| formula | symmetry | theory | magnetic moment per formula unit [μB] |
|---|---|---|---|
| CdZnTe2 | I-42d | DFT (r2SCAN) | 0.00 |